First-principles data

Sr2ZrTiO6 (space group P4/mmm); PBEsol; unit cell volume 129.2 Å³; number of atoms in the cell 10
TiV2AlC2 (space group P63/mmc); LDA; unit cell volume (Z = 2) 130.9 Å³
WC-type CrC (space group P-6m2); r2SCAN; volume of the conventional unit cell (2 atoms) 16.36 Å³
V3As2Se3 (space group P1); r2SCAN+rVV10; unit cell volume (16 atoms) 319.8 Å³
BaSnS2 (space group P21/c); r2SCAN; cell volume 463.8 Å³; number of formula units Z 4
HfV₃O₈ (space group P4̄m2, no. 115); MACE-MPA-0 (machine-learned potential); unit cell volume (Z = 1) 119.4 Å³
TiTa₃CN₃ (space group P3m1, no. 156); PBEsol; unit cell volume (Z = 1) 83.92 Å³
Sr₅Ir₂Zn₅ (space group C2/m, no. 12); r2SCAN; unit cell volume (24 atoms) 651.1 Å³
Au₂AgAl (space group Cmmm, no. 65); LDA; volume of the unit cell 128.5 Å³; number of atoms in the cell 8
Ru₃RhAl₄ (space group Cmmm, no. 65); PET-OMat-S (machine-learned potential); unit cell volume 216.5 Å³; number of formula units Z 2
K₂TaVO₆ (space group Fm3̄m, no. 225); PBE+U; cell volume V 484.8 Å³; number of formula units Z 4
CrCo3S4 (space group P-43m); PBEsol; cell volume V (Z = 1) 127.9 Å³; volume per atom 15.99 Å³
HfTiS₂Se₂ (space group P2/m, no. 10); HSE06+D3(BJ); cell volume V 124.8 Å³; number of formula units Z 1
ordered Sc₀.₅In₀.₅N (space group R3m, no. 160); PBEsol; unit cell volume (hexagonal axes, 12 atoms) 177.0 Å³; volume per atom 14.75 Å³
orthopyroxene-type MnGeO₃; r2SCAN+D3 (remark: D3 may have made this false); volume of the conventional unit cell (80 atoms) 964.0 Å³
In (space group Cmce, no. 64); r2SCAN; unit-cell volume 228.3 Å³; number of atoms in the cell 8; volume per atom 28.53 Å³
Hf₅NbC₅ (space group C2/m, no. 12); r2SCAN; cell volume V 292.4 Å³; number of atoms in the cell 22
Ca2Au5Al2 (space group P4/mmm); r2SCAN; unit cell volume 182.9 Å³; number of atoms in the cell 9
MgCdSTe (space group Pmc2₁, no. 26); r2SCAN; cell volume V 230.5 Å³; number of atoms in the cell 8; volume per atom 28.81 Å³
La₂TiIr₄P₃ (space group P4̄m2, no. 115); r2SCAN; cell volume (10 atoms) 173.7 Å³
TaRhZn (space group Cmmm, no. 65); r2SCAN; cell volume V 727.7 Å³; number of formula units Z 16
W₄Ag₃ (space group Fmm2, no. 42); PBE; cell volume 468.1 Å³; number of formula units Z 4; volume per atom 16.72 Å³
Ba2Cu3O4F2 (space group I4/mmm); r2SCAN; unit cell volume (22 atoms) 322.7 Å³
CaTiPb2O6 (space group F-43m); HSE06; cell volume V 526.8 Å³; number of atoms in the cell 40